Simulation summary

rhombohedral BaGa (R-3m); r2SCAN+rVV10; exfoliation energy per unit area 44.2 meV/Å^2
trigonal PdTeS (P3m1); r2SCAN+rVV10; exfoliation energy per unit area 46.9 meV/Å^2; exfoliation energy without dispersion correction 24.9 meV/Å^2
trigonal GeSiAsP (P3m1); r2SCAN+rVV10; exfoliation energy per unit area 16.2 meV/Å^2; E_exfoliation 47 meV/atom; exfoliation energy E_exf referenced to a more stable stacking sequence 17.6 meV/Å^2; ΔV_vac across the monolayer 0.10 eV
rhombohedral Mn3GeCl8 (R-3m); r2SCAN+U+rVV10; exfoliation energy per unit area 12.1 meV/Å^2; E_exfoliation 49 meV/atom; ionisation energy I of the free-standing layer 6.92 eV; monolayer electron affinity 3.23 eV